Calculated properties

We ran PET-OMat-S (machine-learned potential) on Cu2MgSnSe4 [I-42m] and found that its unit-cell volume (Z = 2) is 394.9 Å³ and its volume per atom is 24.68 Å³.

We ran rev-vdW-DF2 on Pd<sub>3</sub>Te<sub>2</sub> [Cmcm, orthorhombic] and found that its cell volume V is 396.2 Å³ and its number of atoms in the cell is 20.

We ran r2SCAN+U on nichromite (nickel chromite) and found that its conventional cell volume (56 atoms) is 577.9 Å³.

When IrSn<sub>2</sub> [Fm-3m, cubic] is calculated with r2SCAN meta-GGA, the unit cell volume (12 atoms) is 258.1 Å³.